crystal & symmetry & method & R(450 nm) [%] & R(550 nm) [%] & R(633 nm) [%] & R(650 nm) [%] \\
\hline
TiCu2Zn & F-43m & r2SCAN meta-GGA & 36 & 46 & 45 & 46 \\
ZrTa3Co2 & Fmm2, no. 42 & r2SCAN meta-GGA & 56 & 58 & 62 & 62 \\
SrCa2Al9 & R-3m, no. 166 & r2SCAN meta-GGA & 65 & 65 & 68 & 68 \\
LuCd3 & Cmcm, no. 63 & r2SCAN meta-GGA & 57 & 58 & 61 & 62 \\
Sr2PtSb2 & C2/m, no. 12 & r2SCAN+rVV10 & 35 & 42 & 36 & 37 \\
DyV6Sn6 & P6/mmm & r2SCAN meta-GGA & 43 & 45 & 47 & 48 \\
Ca2Au2In & Immm, no. 71 & r2SCAN meta-GGA & 62 & 71 & 74 & 74 \\
TiMoIr6 & P-6m2, no. 187 & r2SCAN meta-GGA & 65 & 62 & 60 & 60 \\
Ca2Pd3Ge4Si & P-4m2, no. 115 & r2SCAN meta-GGA & 46 & 49 & 53 & 54 \\
Ca3PdAl3Ge2 & P-62m, no. 189 & r2SCAN meta-GGA & 49 & 58 & 46 & 44 \\
YMg2Ga2 & I4/mmm, no. 139 & r2SCAN meta-GGA & 48 & 57 & 63 & 64 \\
Y4Cu3Au & Pmm2, no. 25 & r2SCAN meta-GGA & 45 & 58 & 64 & 65 \\
Sn8Sb3 & R-3m, no. 166 & r2SCAN+rVV10 & 88 & 89 & 88 & 88 \\
Rh2MnIn & P4/mmm, no. 123 & r2SCAN meta-GGA & 46 & 48 & 50 & 51 \\
ScTi2AuN & P4/mmm, no. 123 & r2SCAN meta-GGA & 52 & 51 & 49 & 50 \\
Ru2FeSi & P4/mmm, no. 123 & r2SCAN meta-GGA & 51 & 57 & 54 & 53 \\
HfAu8Zn2 & C2/m & r2SCAN meta-GGA & 59 & 64 & 67 & 67 \\
FeRuPtAl & F-43m, no. 216 & r2SCAN meta-GGA & 60 & 53 & 53 & 53 \\
Ca2Pd3As3 & Immm, no. 71 & r2SCAN meta-GGA & 42 & 43 & 45 & 45 \\
Mg4RuGa5 & I4mm, no. 107 & r2SCAN meta-GGA & 67 & 67 & 65 & 66 \\
SmZnTl & P6_3/mmc, no. 194 & r2SCAN meta-GGA & 47 & 46 & 51 & 52 \\
FePd4Cu5 & P4/mmm, no. 123 & r2SCAN meta-GGA & 60 & 63 & 62 & 63 \\
MgSc6Te8 & Fm-3m, no. 225 & r2SCAN+rVV10 & 40 & 30 & 25 & 24 \\
SrYAu2 & P4/mmm, no. 123 & r2SCAN meta-GGA & 31 & 38 & 55 & 58 \\